Simulation summary

Task: estimate the r2SCAN meta-GGA result for NiIrCu14 in Amm2.
Answer: DOS(E_F) 0.47 per eV per atom

Task: estimate the r2SCAN+rVV10 with HSE06 band edges result for interstitial magnesium in MgTe in F-43m (growth conditions giving the lowest defect formation energy) (remark: further charges may be stable).
Answer: formation energy for E_F in the middle of the band gap 0.81 eV

Q: What does r2SCAN meta-GGA give for Ag2AlBS4 in I-4?
A: The mean atomic volume is 18.6 Å³/atom.

Task: estimate the DFT (PBEsol) result for γ''-NbNi3 in I4/mmm (-0.5% [110] uniaxial strain).
Answer: min. optical phonon freq. at Γ (imag. as negative) 181.7 cm-1

Task: estimate the r2SCAN meta-GGA result for Cu2Au3Zn in Cmmm.
Answer: wavelength of the reflectance dip 410 nm and R at the reflectance dip 43 %

Task: estimate the r2SCAN meta-GGA result for Pr4Si2O7Se3 in I41/amd.
Answer: single-crystal elastic constant C11 195 GPa, single-crystal elastic constant C12 74.3 GPa, single-crystal elastic constant C13 67.7 GPa, single-crystal elastic constant C33 189 GPa, single-crystal elastic constant C44 38.7 GPa and single-crystal elastic constant C66 57.4 GPa

Task: estimate the r2SCAN+rVV10 result for Mg2InBi2 in P4/mbm.
Answer: distance between the nearest magnesium and bismuth atoms 3.07 Å and distance between the nearest magnesium and indium atoms 3.43 Å

Q: What does HSE06 hybrid DFT give for CuAgCoBr4 in I-4 (+3% strain along [110], no Poisson relaxation)?
A: The magnetic moment is 0.43 μB/atom.

Task: estimate the r2SCAN meta-GGA result for Mg2Ni in I4/mcm.
Answer: Ni quadrupolar coupling magnitude 20.7 MHz and Ni NQR frequency ν_NQR (highest line) 10.3 MHz

Task: estimate the r2SCAN+rVV10 result for FrAsCl6 in C2/c.
Answer: electron density-of-states effective mass 1.6 m_e, effective conduction band density of states (300 K) 5.1e+19 cm⁻³, energy offset of the second conduction band from the first 0.00 eV, valence-band hole effective mass 3.5 m_e, m_dh* 3.7 m_e and VB effective density of states at 300 K 1.8e+20 cm⁻³

Task: estimate the r2SCAN meta-GGA result for GdCuO3 in R-3c.
Answer: mean atomic volume 10.8 Å³/atom

Task: estimate the r2SCAN+U result for Fe2GaVO6 in R3.
Answer: mean atomic volume 10.1 Å³/atom

Task: estimate the CAM-B3LYP result for ZnSe (structure from r2SCAN relaxation).
Answer: calculated minimum vertical gap between the valence and conduction bands 4.89 eV
When it is measured, the band gap is 2.7 eV (p-type).

Task: estimate the DFT (PBEsol) result for Fe2Pd6Au in Fmmm (FM spin arrangement).
Answer: formation enthalpy -0.07 eV/atom

Task: estimate the r2SCAN+U result for Ca4Mn2Al2O11 in Fmmm.
Answer: manganese electric field gradient (V_zz) 1.09 ×10²¹ V/m², (V_xx − V_yy)/V_zz at the Mn site 0.12, Mn quadrupolar coupling magnitude 8.72 MHz and Mn NQR frequency ν_NQR (highest line) 2.61 MHz

Q: What does r2SCAN meta-GGA give for Y5Pt2Sb in I4/mcm?
A: The per-atom electron population of the occupied Y(4d) states is 2.0, the centroid of the occupied Y 4d PDOS (E_F = 0) is -2.10 eV, the per-atom electron population of the occupied Pt(5d) states is 8.9, the centroid of the occupied Pt 5d PDOS (E_F = 0) is -3.66 eV, the per-atom electron population of the occupied Sb(5s) states is 1.5 and the centroid of the occupied Sb 5s PDOS (E_F = 0) is -9.86 eV.